Calculated properties

Crystal  Space group  Case  Method  γ_surf [J/m^2]
chalcopyrite CdSiSb₂  -  (116) surface plane  r²SCAN+rVV10  0.65
orthorhombic Ti₃SiO  Cmcm, orthorhombic  (131) surface plane  r2SCAN  1.94